Simulation summary

[r2SCAN meta-GGA] SrLaAgSi₃ (strontium lanthanum silver silicide) (space group Fmmm, no. 69): heat of formation = -0.6 eV per atom
[r²SCAN+D4] HfSiTe (space group I4/mmm): heat of formation = -0.7 eV per atom
[DFT-LDA] Sb₂B₃N₅ (space group I4̄m2, no. 119) (remark: doubtful: it includes the strain energy of another functional's geometry): heat of formation = -0.3 eV per atom
[r2SCAN meta-GGA] TaNb₂Mn₃ intermetallic (space group P4/mmm, no. 123): heat of formation = 0.0 eV per atom